DFT results

Within MACE-MPA-0 (machine-learned potential), tetragonal GeSb2S4 in I-4m2, No. 119 is found to have a volume of the unit cell (Z = 2) of 328.1 Å³.

Within LDA, orthorhombic KAg2Cl3 in Immm, No. 71 is found to have a volume of the unit cell (12 atoms) of 275.1 Å³ and a volume per atom of 22.93 Å³.

Within r2SCAN, tetragonal YScZnIn in P4_2/mmc, No. 131 is found to have a volume of the unit cell of 181.8 Å³ and a number of atoms in the cell of 8.

monoclinic Cu4SnTe4 in P2/m, No. 10 was studied in r2SCAN+rVV10, where its volume of the unit cell equals 1768 Å³ and its number of atoms in the cell equals 72.

Rb4Ba3Bi(CO3)4SeF3 in Pmm2 was studied in rev-vdW-DF2, where its volume of the unit cell (28 atoms) equals 542.1 Å³.

orthorhombic Al2NP in Pmn2_1, No. 31 was studied in r2SCAN, where its volume of the unit cell (Z = 2) equals 116.9 Å³.

rhombohedral Ti3FeTe6 in R-3, No. 148 was studied in LDA, where its volume of the unit cell (hexagonal axes, 30 atoms) equals 661.6 Å³ and its volume per atom equals 22.05 Å³.

Within MACE-MPA-0 (machine-learned potential), tetragonal Na4Fe2ZnCdAs4 in I-42m, No. 121 (remark: not the ground state) is found to have a volume of the unit cell of 489.9 Å³, a number of atoms in the cell of 24 and a volume per atom of 20.41 Å³.